{"formula": "Ta8W", "sg": "I4/mmm", "xc": "GGA-PBEsol", "unit-cell volume [Å³]": 313.0, "number of atoms in the cell": 18}
{"formula": "PbBiOSF", "sg": "Pnma", "xc": "r2SCAN+rVV10", "conventional cell volume [Å³]": 386.6, "number of atoms in the cell": 20}
{"formula": "monoclinic Cl1 Cs1 F2", "sg": "C2/m", "xc": "HSE", "conventional cell volume [Å³]": 242.2, "number of formula units Z": 2}
{"formula": "N", "sg": "C2221", "xc": "HSE06+D3", "remark": "doubtful: two programs disagree under rev-vdW-DF2", "unit-cell volume (8 atoms) [Å³]": 169.4}
{"formula": "orthorhombic Ca1 Ir1 Ni1", "sg": "Imma", "xc": "GGA-PBEsol", "volume of the conventional unit cell [Å³]": 192.7, "number of atoms in the cell": 12}
{"formula": "cubic Co1 Os3 V4", "sg": "Im-3m", "xc": "MACE-MPA-0 (machine-learned potential)", "cell volume [Å³]": 212.4, "number of formula units Z": 2}
{"formula": "tetragonal Ag2 Ba1 Sb2", "sg": "P4/nmm", "xc": "r2SCAN+rVV10", "unit-cell volume (10 atoms) [Å³]": 267.9}
{"formula": "hexagonal As1 Bi1 K4 Na2", "sg": "P-6m2", "xc": "GGA-PBEsol", "unit-cell volume (8 atoms) [Å³]": 281.5}
{"formula": "cubic Ni3 O4 Zn1", "sg": "Pm-3n", "xc": "r²SCAN", "volume of the conventional unit cell [Å³]": 147.9, "number of atoms in the cell": 16}
{"formula": "rhombohedral As2 Au1 K4 Rb1", "sg": "R-3m", "xc": "r²SCAN", "volume of the unit cell (hexagonal axes, Z = 3) [Å³]": 778.7, "volume per atom [Å³]": 32.45}
{"formula": "cubic Ca1 Mg1", "sg": "Pm-3m", "xc": "r2SCAN+rVV10", "volume of the unit cell [Å³]": 61.88, "number of formula units Z": 1, "volume per atom [Å³]": 30.94}
{"formula": "monoclinic Ge3 Zn2", "sg": "C2/m", "xc": "GGA-PBEsol", "unit cell volume (10 atoms) [Å³]": 171.6, "volume per atom [Å³]": 17.16}
{"formula": "Cr2Co2C", "sg": "C2/m", "xc": "GGA-PBEsol", "unit cell volume [Å³]": 98.97, "number of formula units Z": 2}
{"formula": "cubic Al1 Ga1 O3", "sg": "Pm-3m", "xc": "WC", "unit cell volume (Z = 1) [Å³]": 48.25}
{"formula": "trigonal As3 Ga1 In3 Sb1", "sg": "P3m1", "xc": "r²SCAN", "unit cell volume [Å³]": 229.6, "number of atoms in the cell": 8}
{"formula": "orthorhombic Al1 In3 P3 Sb1", "sg": "Pmm2", "xc": "GGA-PBEsol", "unit cell volume (8 atoms) [Å³]": 209.3}